First-principles data

compound & symmetry & system & functional & result \\
\hline
Ca$_5$GeSe$_6$ & C2/m & conduction-band electrons & HSE06 + SOC & peak thermoelectric power factor per relaxation time at 300 K 11 ×10¹⁰ W/(m K² s); peak thermoelectric power factor per relaxation time at 600 K 30 ×10¹⁰ W/(m K² s); peak thermoelectric power factor per relaxation time at 900 K 50 ×10¹⁰ W/(m K² s) \\
Ba4CaSb3O12 & Im-3m & - & r2SCAN & reflectivity at 450 nm 11 %; reflectivity at 550 nm 9 %; reflectivity at 633 nm 8 %; reflectivity at 650 nm 8 % \\